First-principles data

| Formula | Space group | Theory | Result |
|---|---|---|---|
| S5Se3Zr4 | Pm | r2SCAN+D3(BJ) | cell volume (12 atoms) 286.7 Å³ |
| rock-salt BaS | - | r2SCAN meta-GGA | cell volume (8 atoms) 264.9 Å³; volume per atom 33.11 Å³ |
| BaC2 | P4_2/mnm | r2SCAN+rVV10 | cell volume (6 atoms) 146.5 Å³ |
| Fe8Sn | R-3 | r2SCAN meta-GGA | cell volume (hexagonal axes) 341.0 Å³; number of formula units Z 3 |
| CGe3 | P3m1 | PET-OMAD-S (machine-learned potential) | cell volume (Z = 2) 146.8 Å³ |
| HfSe4Ta | P2/m | r2SCAN+rVV10 | cell volume (18 atoms) 424.6 Å³; volume per atom 23.59 Å³ |
| EuIrGe3 | I4mm | GGA-PBE | cell volume (Z = 2) 201.3 Å³; volume per atom 20.13 Å³ |
| BrI5Rh2 | Cm | DFT-LDA | cell volume 472.5 Å³; number of formula units Z 2 |
| Os4Sb12Y | Im-3 | r2SCAN meta-GGA | cell volume 818.7 Å³; number of atoms in the cell 34 |
| CdTe | C2 | Stillinger-Weber (force field) | cell volume 384.7 Å³; number of atoms in the cell 12; volume per atom 32.06 Å³ |
| CaYSn2 | Amm2 | GGA-PBEsol | cell volume (Z = 2) 221.3 Å³ |
| Ni2S2Sc7 | Imm2 | r2SCAN meta-GGA | cell volume 411.4 Å³; number of atoms in the cell 22 |
| Cl6TeZn4 | F-43m | r2SCAN+rVV10 | cell volume 1398 Å³; number of atoms in the cell 44 |
| rock-salt VC | Fm-3m | DFT-LDA | cell volume 68.35 Å³; number of atoms in the cell 8; volume per atom 8.544 Å³ |
| Ga4PtSi2Tb2 | I4/mmm | r2SCAN meta-GGA | cell volume 344.3 Å³; number of formula units Z 2 |
| ThPt2Si2 | P4/nmm | GGA-PBEsol | cell volume 176.0 Å³; number of formula units Z 2 |